First-principles data

Q: What does DFT-r2SCAN give for GeTe2 (P42/mnm)?
A: The volume of the conventional unit cell (6 atoms) is 184.3 Å³.